rev-vdW-DF2 run on Se4TaW (P-6m2) finished: conventional cell volume = 127.6 Å³, number of formula units Z = 1
DFT-PBEsol run on In2PSb (Cm) finished: volume of the unit cell = 477.5 Å³, number of formula units Z = 4
MACE-MPA-0 (machine-learned potential) run on AlCu (R-3m) finished: cell volume (hexagonal axes) = 82.05 Å³, number of formula units Z = 3
r²SCAN+U run on CsLiPuCl5 (C2/c) finished: cell volume V (Z = 4) = 1082 Å³, volume per atom = 33.80 Å³
DFT-PBEsol run on AsNpSe (P4/nmm) finished: volume of the conventional unit cell (Z = 2) = 124.9 Å³
DFT-PBEsol run on GeRuSi (Pnma) finished: volume of the unit cell = 175.0 Å³, number of atoms in the cell = 12
r²SCAN+rVV10 run on BiGeSbTe4 (Pm) finished: unit cell volume = 448.9 Å³, number of atoms in the cell = 14, volume per atom = 32.06 Å³
MS-PBEl run on AlCdPt2 (P4/mmm) finished: unit cell volume (Z = 1) = 62.24 Å³
DFT-r2SCAN run on Al3AuHf2 (R-3m) finished: cell volume (hexagonal axes) = 310.3 Å³, number of formula units Z = 3
DFT-HSE06 run on AgAuCs2S4Ti (C222) finished: volume of the unit cell (18 atoms) = 510.4 Å³
DFT-r2SCAN run on B2K2O6Pu (R-3m) finished: volume of the conventional unit cell (hexagonal axes, 33 atoms) = 462.0 Å³
r²SCAN+rVV10 run on Fr2Mg3S4 (Ibam) finished: unit cell volume = 1021 Å³, number of formula units Z = 4, volume per atom = 28.36 Å³